With RPBE, we obtain for a (010) slab of Fe23B6 [Cmmm, orthorhombic] (remark: on the second side of (010), next to B and Fe) a dissociation barrier of adsorbed N2 (RPBE) of 2.99 eV, a dissociative adsorption barrier of gas-phase N2 (RPBE) of 2.55 eV, a final-state energy EFS for N2 dissociation (adjacent fragments, RPBE) of -0.16 eV and a RPBE transition-state energy for N2 dissociation of 2.55 eV.